Computed values

We ran DFT (PBEsol) on Ir$_7$V [P$\bar{6}$m2] and found that its min. optical phonon freq. at Γ (imag. as negative) is 87.60 cm^-1.
We ran DFT (PBEsol) on PbCd3Se3Te [Pmm2] (+3% biaxial strain in the (010) plane, other dimensions held) and found that its min. optical phonon freq. at Γ (imag. as negative) is 29.13 cm^-1, its average electronic part of the relative permittivity is 7.874 and its mean long-wavelength refractive index is 2.806.